DFT results

tetragonal ZnTaNbO6 [P42nm] by PBEsol => unit cell volume 205.8 Å³, number of atoms in the cell 18
alpha-bismuth(III) selenide by LDA => cell volume V (hexagonal axes, 15 atoms) 408.8 Å³
L12 MnNi3 [Pm-3m] by r2SCAN => unit-cell volume 44.68 Å³, number of atoms in the cell 4
monoclinic CaLaCrVO6 [Pc] by r2SCAN+rVV10 => unit cell volume 223.2 Å³, number of atoms in the cell 20
Li2Pd2Be [Immm] by r2SCAN => volume of the unit cell (Z = 2) 142.2 Å³
orthorhombic Li2PdO2 [Immm] by PBEsol => cell volume V (10 atoms) 102.3 Å³, volume per atom 10.23 Å³
AlBNSb [R3m] by vdW-DF-C09 => volume of the conventional unit cell (hexagonal axes, 12 atoms) 176.7 Å³
monoclinic YSc2Ga3N6 [C2] by PET-OMat-S+D3(BJ) (machine-learned potential) => unit cell volume (24 atoms) 264.5 Å³, volume per atom 11.02 Å³